Simulation summary

Compound  Symmetry  Method  Remark  Bulk over shear modulus  Longitudinal sound speed [km/s]  Transverse sound speed [km/s]  Mean sound speed [km/s]  Debye temperature [K]  Minimum lattice thermal conductivity [W/(m K)]
Ag4TeS4  I4/m, no. 87  r2SCAN  metallic, and in good metals electrons carry most of the heat  9.78  3.39  1.02  1.16  120  0.37
SiSe2O6  P2_1/c, no. 14  r2SCAN  -  1.53  5.13  3.03  3.36  424  1.1
ZnY8P3Te4  R-3m, no. 166  r2SCAN+rVV10  metallic, and in good metals electrons carry most of the heat  1.65  4.91  2.84  3.16  317  0.67
RhSbTe4  P2/m, no. 10  r2SCAN+rVV10  metallic, and in good metals electrons carry most of the heat  2.15  3.34  1.79  2.00  198  0.43
Ti2Ta3W  P-1  r2SCAN  metallic, and in good metals electrons carry most of the heat  2.62  4.56  2.29  2.57  296  0.76
La5SbSe4  Immm  r2SCAN+rVV10  metallic, and in good metals electrons carry most of the heat  1.96  4.32  2.38  2.65  255  0.53
BaNa4Si2Se6  C2, no. 5  r2SCAN+rVV10  -  1.61  3.68  2.15  2.38  239  0.51
demicheleite-(Br) (BiSBr)  -  r2SCAN+rVV10  -  1.95  2.59  1.43  1.59  157  0.33